Calculations on Cs2CoMnS4 (Imm2) with DFT-r2SCAN yield a magnetic moment of 0.00 μB per formula unit.

Calculations on Hf4FeC3 (No. 194) with DFT-r2SCAN yield a total spin moment per formula unit of 0.00 μB.

With DFT-r2SCAN, we obtain for Mn6FeRh (No. 123) a magnetic moment of 8.92 μB per formula unit.

Calculations on Cd2SeS (I-42d) with DFT-HSE06 yield a M_tot per f.u. of 0.00 Bohr magnetons.

With r2SCAN+rVV10, we obtain for NiCu4P2 (No. 185) a total spin moment per formula unit of 0.00 μB.

With DFT-HSE06, we obtain for Fe2Pd5 (No. 15) (remark: doubtful: the cells may be in different spin or electronic states, so their differences needn't come from the stated change) a net moment per formula unit of 8.40 μB.

Calculations on Cs2NaI (No. 166) with DFT-HSE06 yield a total magnetic moment of 0.00 μB per formula unit.

With r2SCAN+U, we obtain for NiAl2O3(O2) (No. 15) a magnetic moment of 0.00 μB per formula unit.

With DFT-r2SCAN, we obtain for Pd5PbP (No. 123) a magnetic moment per formula unit of 0.00 μB.

Calculations on Ni5GeB2 (No. 140) with DFT-r2SCAN yield a magnetic moment of 0.00 μB per formula unit.

Calculations on InAlS2 (No. 14) with r2SCAN+rVV10 yield a magnetic moment of 0.00 μB/formula unit.

Calculations on Tl24SrZn7Cl40 (No. 119) with HSEsol yield a net moment of 0.00 μB/formula unit.